Simulation summary

With EAM (force field), we obtain for FePtNi2 [P4/mmm, No. 123] a unit cell volume of 46.36 Å³ and a number of atoms in the cell of 4.
With vdW-DF2, we obtain for AlSe [R-3m, No. 166] a unit cell volume (hexagonal axes) of 333.9 Å³, a number of atoms in the cell of 12 and a volume per atom of 27.82 Å³.
Calculations on Ti3Si [Cmcm, No. 63] with r²SCAN yield a unit cell volume of 246.8 Å³, a number of formula units Z of 4 and a volume per atom of 15.43 Å³.
Calculations on MoSSe [P-3m1, No. 164] with GFN1-xTB (tight binding) (remark: doubtful: it relaxed to a cell whose proportions differ from the given one's by over 8%) yield a unit cell volume of 228.4 Å³, a number of atoms in the cell of 12 and a volume per atom of 19.04 Å³.